We ran DFT-r2SCAN on orthorhombic Au2Mg3Ca (No. 26) and found that its formation energy is -0.58 eV per atom. When MoCrIr2 (Pmm2) is calculated with DFT-r2SCAN, the volume dependence of the magnetic moment, ∂ln m/∂ln V is 1.70 and the bulk modulus is 280 GPa. We ran r2SCAN+U on monoclinic CrBa2F6 (No. 14) and found that its largest magnetic moment from the spin density integrated over an atomic sphere is 3.06 μB and its E(best non-AM order) − E(best AM order) is -0.3 meV per magnetic atom. When kermesite (Sb2OS2) (P-1) is calculated with r2SCAN with spin–orbit coupling, the intrinsic charge-carrier density (ni, 900 K) is 2.1e+16 cm^-3. When tetragonal MnFr2I5 (No. 107) is calculated with r2SCAN+U+rVV10, the energy above hull (E_hull) is 72 meV per atom, the density is 4.96 g/cm^3 and the DFT+SOC formation energy is -1.144 eV per atom. We ran DFT-r2SCAN on tetragonal Rh4MgBa2Sb3 (No. 115) and found that its resistivity × MFP, worst axis is 28.4 ×10⁻¹⁶ Ω m² and its spin polarization of the current is 12 %. When Zn2Pt3O8 (C2/m) is calculated with DFT-r2SCAN, the Fröhlich polaron constant α of conduction electrons is 1.33, the Eb (electron polaron) is 62 meV, the electron-polaron mass m_pol is 1.3 m₀, the Fröhlich polaron coupling constant for holes is 1.68, the binding energy of the hole polaron is 78 meV and the hole polaron effective mass is 2.2 m₀. We ran DFT-r2SCAN on chalcopyrite beryllium silicon nitride and found that its wavenumber of the most intense infrared band is 769 cm-1, its band strength A of the most intense IR absorption is 1235 km/mol, its total integrated IR intensity is 4477 km/mol and its maximum polar LO phonon wavenumber is 1101 cm-1. When triclinic CoCu2F8 (No. 2) is calculated with r2SCAN+U+rVV10, the Cu 3d orbital occupancy per atom is 8.9, the centre of gravity of the occupied Cu 3d states with respect to the top of the valence band is -4.36 eV, the Co 3d orbital occupancy per atom is 6.6, the centre of gravity of the occupied Co 3d states with respect to the top of the valence band is -5.30 eV, the F 2p orbital occupancy per atom is 5.6 and the centre of gravity of the occupied F 2p states with respect to the top of the valence band is -3.25 eV. We ran r2SCAN and HSE06 on tetragonal TiMnCu2S4 (No. 121) and found that its εs is 10.7. When cubic Sn (tin) (No. 225) is calculated with DFT-r2SCAN, the real relative permittivity (n² − k²) at 633 nm is -35 and the imaginary part of the dielectric function at 633 nm is 46. We ran r2SCAN+rVV10 on monoclinic PtCaH2F8 (No. 12) and found that its density of states effective mass for electrons is 16 m₀, its effective density of states in the conduction band at 300 K is 1.5e+21 cm^-3, its splitting between the lowest and second-lowest conduction bands is 0.11 eV, its mh is 7.9 m₀, its valence-band density-of-states effective mass is 8.2 m₀ and its Nv at 300 K is 5.9e+20 cm^-3.